DFT results

r²SCAN run on La3YV4O16 (C222) finished: La-projected ⟨ωph⟩ = 141 cm-1, Y-projected ⟨ωph⟩ = 163 cm-1, V-projected ⟨ωph⟩ = 426 cm-1, O-projected ⟨ωph⟩ = 415 cm-1